Computed values

BaCu2GeS4 (P3121); AMSET without the carriers' screening of phonons (r2SCAN's bands fitted to HSE06's, with spin-orbit coupling); mobility of holes at 900 K by AMSET 3 cm²/(V s); peak power factor with holes at 900 K by AMSET 4.6 μW/(cm K²); Seebeck coefficient with 10¹⁹ holes per cm³ at 900 K by AMSET 483 μV/K; peak figure of merit with holes at 900 K for an assumed lattice 0.36; mobility of holes at 900 K by AMSET along the second-best axis 4 cm²/(V s); rate at which polar phonons scatter holes in the pure crystal at 900 K 270.3 per ps
GaP$_{2}$Rb (P2$_{1}$), temperature: 900, bands: hse06, carriers: holes, doping: 19; AMSET without the carriers' screening of phonons (r2SCAN's bands fitted to HSE06's, with spin-orbit coupling); mobility of holes at 900 K by AMSET 2 cm²/(V s); mobility of holes at 900 K by AMSET along the second-best axis 2 cm²/(V s); share of polar phonons in the pure crystal's scattering of holes at 900 K 88 %; rate at which polar phonons scatter holes in the pure crystal at 900 K 441.4 per ps; mobility with 10¹⁹ holes per cm³ at 900 K by AMSET 2 cm²/(V s); conductivity with 10¹⁹ holes per cm³ at 900 K by AMSET 3 S/cm